Simulation summary

tetragonal MnNi5Zn4 [P4/mmm]; r2SCAN; unscreened Drude ħω_p 5.62 eV; lowest principal unscreened plasma frequency 5.15 eV; first (lowest) plasmon energy 14.03 eV; plasmonic figure of merit −ε′/ε″ at 633 nm 0.44; solar absorptance of an opaque sample 37 %; daylight transmittance of a 10 nm film 33 %
orthorhombic Pt2W [Cmcm]; r2SCAN; unscreened Drude ħω_p 4.02 eV; lowest principal unscreened plasma frequency 2.51 eV; solar absorptance of an opaque sample 42 %; daylight transmittance of a 10 nm film 12 %; width of the hyperbolic frequency range 0.00 eV; avg. Im ε_inter for λ from 800 to 2500 nm 30
tetragonal BaP2W2 [I4/mmm]; r2SCAN; unscreened Drude ħω_p 3.00 eV; lowest principal unscreened plasma frequency 1.18 eV; first (lowest) plasmon energy 18.08 eV; solar absorptance of an opaque sample 56 %; daylight transmittance of a 10 nm film 27 %; width of the hyperbolic frequency range 0.00 eV
CaAg4Ga2 [P42/mnm]; r2SCAN; unscreened Drude ħω_p 5.26 eV; lowest principal unscreened plasma frequency 5.08 eV; first (lowest) plasmon energy 8.05 eV; plasmonic figure of merit −ε′/ε″ at 633 nm 1.1; solar absorptance of an opaque sample 28 %; daylight transmittance of a 10 nm film 32 %
trigonal PtRh2Sr6 [P-31m]; r2SCAN; unscreened Drude ħω_p 2.63 eV; lowest principal unscreened plasma frequency 2.35 eV; first (lowest) plasmon energy 5.64 eV; plasmonic figure of merit −ε′/ε″ at 633 nm 0.36; solar absorptance of an opaque sample 49 %; daylight transmittance of a 10 nm film 45 %
HfP2 [P4/nmm]; r2SCAN; unscreened Drude ħω_p 5.19 eV; lowest principal unscreened plasma frequency 2.39 eV; first (lowest) plasmon energy 20.33 eV; solar absorptance of an opaque sample 46 %; daylight transmittance of a 10 nm film 17 %; width of the hyperbolic frequency range 0.26 eV
tetragonal AuCaMg [I4/mmm]; r2SCAN; unscreened Drude ħω_p 4.82 eV; lowest principal unscreened plasma frequency 2.85 eV; first (lowest) plasmon energy 4.21 eV; transparency bandwidth above the plasmon resonance 0.00 eV; plasmonic figure of merit −ε′/ε″ at 633 nm 1.2; solar absorptance of an opaque sample 24 %
orthorhombic Ba4CuPt3 [Pmm2]; r2SCAN; unscreened Drude ħω_p 2.92 eV; lowest principal unscreened plasma frequency 2.32 eV; first (lowest) plasmon energy 6.29 eV; solar absorptance of an opaque sample 57 %; daylight transmittance of a 10 nm film 37 %; width of the hyperbolic frequency range 0.00 eV
orthorhombic Au3Rh3Sc2 [Pmmm]; r2SCAN; unscreened Drude ħω_p 3.94 eV; lowest principal unscreened plasma frequency 3.54 eV; first (lowest) plasmon energy 10.99 eV; solar absorptance of an opaque sample 42 %; daylight transmittance of a 10 nm film 12 %; width of the hyperbolic frequency range 0.00 eV
tetragonal In2ScTi [P4/mmm]; r2SCAN; unscreened Drude ħω_p 3.67 eV; lowest principal unscreened plasma frequency 1.81 eV; first (lowest) plasmon energy 13.13 eV; solar absorptance of an opaque sample 48 %; daylight transmittance of a 10 nm film 26 %; width of the hyperbolic frequency range 0.00 eV
tetragonal Al5IrLa [P4/mmm]; r2SCAN; unscreened Drude ħω_p 4.59 eV; lowest principal unscreened plasma frequency 2.88 eV; first (lowest) plasmon energy 15.26 eV; plasmonic figure of merit −ε′/ε″ at 633 nm 0.01; solar absorptance of an opaque sample 44 %; daylight transmittance of a 10 nm film 28 %
hexagonal InMg2N [P6_3/mmc]; r2SCAN; unscreened Drude ħω_p 4.91 eV; lowest principal unscreened plasma frequency 2.08 eV; first (lowest) plasmon energy 8.88 eV; plasmonic figure of merit −ε′/ε″ at 633 nm 1.9; solar absorptance of an opaque sample 33 %
tetragonal CCaCuFe [P4/nmm]; r2SCAN; unscreened Drude ħω_p 2.68 eV; lowest principal unscreened plasma frequency 1.32 eV; first (lowest) plasmon energy 11.70 eV; plasmonic figure of merit −ε′/ε″ at 633 nm 0.22; solar absorptance of an opaque sample 47 %; daylight transmittance of a 10 nm film 37 %
cubic AgPdY2 [Fm-3m]; r2SCAN; unscreened Drude ħω_p 5.53 eV; first (lowest) plasmon energy 10.97 eV; plasmonic figure of merit −ε′/ε″ at 633 nm 0.42; solar absorptance of an opaque sample 38 %; daylight transmittance of a 10 nm film 53 %; avg. Im ε_inter for λ from 800 to 2500 nm 14
Ti2NbPd [P4/mmm]; r2SCAN; unscreened Drude ħω_p 5.09 eV; lowest principal unscreened plasma frequency 4.00 eV; first (lowest) plasmon energy 10.67 eV; plasmonic figure of merit −ε′/ε″ at 633 nm 0.37; solar absorptance of an opaque sample 35 %; daylight transmittance of a 10 nm film 22 %
rhombohedral Ni2ThZn [R-3m]; r2SCAN; unscreened Drude ħω_p 4.69 eV; lowest principal unscreened plasma frequency 3.81 eV; first (lowest) plasmon energy 14.07 eV; plasmonic figure of merit −ε′/ε″ at 633 nm 0.17; solar absorptance of an opaque sample 37 %; daylight transmittance of a 10 nm film 22 %
Au2PdSn [F-43m]; r2SCAN; unscreened Drude ħω_p 7.16 eV; first (lowest) plasmon energy 11.26 eV; plasmonic figure of merit −ε′/ε″ at 633 nm 0.08; solar absorptance of an opaque sample 32 %; daylight transmittance of a 10 nm film 28 %; avg. Im ε_inter for λ from 800 to 2500 nm 25
TiPd15Sn4 [P4/mmm]; r2SCAN; unscreened Drude ħω_p 2.08 eV; lowest principal unscreened plasma frequency 1.55 eV; plasmonic figure of merit −ε′/ε″ at 633 nm 0.22; solar absorptance of an opaque sample 36 %; daylight transmittance of a 10 nm film 14 %; width of the hyperbolic frequency range 0.00 eV
Mg2Ir2Ge [Immm]; r2SCAN; unscreened Drude ħω_p 5.49 eV; lowest principal unscreened plasma frequency 4.13 eV; first (lowest) plasmon energy 18.66 eV; plasmonic figure of merit −ε′/ε″ at 633 nm 0.14; solar absorptance of an opaque sample 45 %; daylight transmittance of a 10 nm film 36 %
Au4In2Si [P21/m]; r2SCAN; unscreened Drude ħω_p 4.86 eV; lowest principal unscreened plasma frequency 4.75 eV; first (lowest) plasmon energy 11.23 eV; plasmonic figure of merit −ε′/ε″ at 633 nm 0.86; solar absorptance of an opaque sample 27 %; daylight transmittance of a 10 nm film 21 %
tetragonal InNi6Ti [P4/mmm]; r2SCAN; unscreened Drude ħω_p 3.05 eV; lowest principal unscreened plasma frequency 2.77 eV; first (lowest) plasmon energy 13.56 eV; plasmonic figure of merit −ε′/ε″ at 633 nm 0.49; solar absorptance of an opaque sample 35 %; daylight transmittance of a 10 nm film 17 %
Sr3CuAg [C2/m]; r2SCAN; unscreened Drude ħω_p 2.69 eV; lowest principal unscreened plasma frequency 2.21 eV; first (lowest) plasmon energy 8.10 eV; plasmonic figure of merit −ε′/ε″ at 633 nm 0.98; solar absorptance of an opaque sample 33 %; daylight transmittance of a 10 nm film 52 %
orthorhombic Al2Au2Cu [Pmmn]; r2SCAN; unscreened Drude ħω_p 7.26 eV; lowest principal unscreened plasma frequency 6.33 eV; first (lowest) plasmon energy 14.12 eV; plasmonic figure of merit −ε′/ε″ at 633 nm 1.8; solar absorptance of an opaque sample 25 %; daylight transmittance of a 10 nm film 47 %
orthorhombic Al3Ir2NiSc2Ti [Amm2]; r2SCAN; unscreened Drude ħω_p 2.87 eV; lowest principal unscreened plasma frequency 2.52 eV; first (lowest) plasmon energy 15.20 eV; solar absorptance of an opaque sample 43 %; daylight transmittance of a 10 nm film 23 %; width of the hyperbolic frequency range 0.00 eV
MgAg5Ga [P4/mmm]; r2SCAN; unscreened Drude ħω_p 7.96 eV; lowest principal unscreened plasma frequency 7.59 eV; first (lowest) plasmon energy 7.72 eV; plasmonic figure of merit −ε′/ε″ at 633 nm 2.5; solar absorptance of an opaque sample 15 %; daylight transmittance of a 10 nm film 38 %
Ca2YHfBi4 [P2/m]; r2SCAN+rVV10; unscreened Drude ħω_p 2.81 eV; lowest principal unscreened plasma frequency 2.18 eV; first (lowest) plasmon energy 14.10 eV; solar absorptance of an opaque sample 58 %; daylight transmittance of a 10 nm film 47 %; width of the hyperbolic frequency range 0.00 eV
tetragonal Ge4IrRh3Sr2 [P-4m2]; r2SCAN; unscreened Drude ħω_p 3.97 eV; lowest principal unscreened plasma frequency 3.44 eV; first (lowest) plasmon energy 13.61 eV; solar absorptance of an opaque sample 49 %; daylight transmittance of a 10 nm film 32 %; width of the hyperbolic frequency range 0.00 eV
tetragonal Cu4Mg5Pd [P4/mmm]; r2SCAN; unscreened Drude ħω_p 7.78 eV; lowest principal unscreened plasma frequency 7.30 eV; first (lowest) plasmon energy 11.84 eV; plasmonic figure of merit −ε′/ε″ at 633 nm 1.1; solar absorptance of an opaque sample 18 %; daylight transmittance of a 10 nm film 28 %
hexagonal Ag3In4 [P6/mmm]; r2SCAN; unscreened Drude ħω_p 7.40 eV; lowest principal unscreened plasma frequency 6.76 eV; first (lowest) plasmon energy 10.13 eV; plasmonic figure of merit −ε′/ε″ at 633 nm 2.0; solar absorptance of an opaque sample 15 %; daylight transmittance of a 10 nm film 20 %
tetragonal BaNi2SbSn [P4/nmm]; r2SCAN; unscreened Drude ħω_p 4.12 eV; lowest principal unscreened plasma frequency 3.28 eV; first (lowest) plasmon energy 12.22 eV; plasmonic figure of merit −ε′/ε″ at 633 nm 0.36; solar absorptance of an opaque sample 46 %; daylight transmittance of a 10 nm film 49 %
orthorhombic LaNi5Sn2 [Immm]; r2SCAN; unscreened Drude ħω_p 3.44 eV; lowest principal unscreened plasma frequency 2.97 eV; first (lowest) plasmon energy 13.88 eV; plasmonic figure of merit −ε′/ε″ at 633 nm 0.35; solar absorptance of an opaque sample 39 %; daylight transmittance of a 10 nm film 35 %
monoclinic AuSn [P2_1/m]; r2SCAN; unscreened Drude ħω_p 8.50 eV; lowest principal unscreened plasma frequency 7.95 eV; first (lowest) plasmon energy 10.53 eV; plasmonic figure of merit −ε′/ε″ at 633 nm 1.4; solar absorptance of an opaque sample 18 %; daylight transmittance of a 10 nm film 19 %